First-principles data

r2SCAN+rVV10 predicts that MnKRbSe₂S in C2/m, No. 12 has a valence-band separation Ev1 − Ev2 within the VBM spin channel of 0.00 eV.
DFT (PBEsol) gives bismite (bismuth sesquioxide) (uniaxially strained by +2% along [100], zero transverse strain) a CBM effective mass of 0.79 m0.
DFT (PBEsol) gives a (110) film of indium monophosphide (around 10 angstroms thick, outermost phosphorus swapped out for nitrogen) an average distance from each atom to its closest neighbor of 2.326 Å, an out-of-plane distance between the outermost atoms of 7.415 Å and a substituent–host nearest-neighbor distance in the film of 2.141 Å.
DFT (r2SCAN) predicts that Mo₄YN₅ in P4/mmm, No. 123 has a ρ of 7.67 g/cc, a formation energy with respect to competing phases of 16 meV per atom, a cohesive energy (E_coh) of 5.89 eV/atom and a total DOS at the Fermi energy of 0.28 per eV per atom.
r2SCAN+rVV10 gives ScAgKTe₃ in P2₁/m, No. 11 a density of states at the Fermi energy including spin-orbit interaction of 0.30 per eV per atom.
DFT (r2SCAN) gives Sr2ScAlO5 in Cmc21 an unsigned quadrupole coupling constant (QCC) of Al of 8.01 MHz and an Al NQR frequency ν_NQR (highest line) of 2.31 MHz.
hybrid DFT (HSE06) gives the (01-18) surface of CaAg₂C₂O₆ in R-3, No. 148 (top layer O, then AgO, from the bulk band edges) a surface electron affinity of 3.40 eV.
DFT (r2SCAN) gives Al₈Ni₆Mg in R-3, No. 148 an imaginary part of the interband dielectric function at 3 eV of 11 and an imaginary part of the interband dielectric function at 5 eV of 9.3.